Computed values

Within vdW-DF-cx, Na2ThAs2 (space group P-3m1) is found to have a cell volume V (Z = 1) of 131.2 Å³.
orthorhombic In2Mg3Sn3 (space group Immm, #71) was studied in r²SCAN, where its conventional cell volume equals 385.3 Å³ and its number of formula units Z equals 2.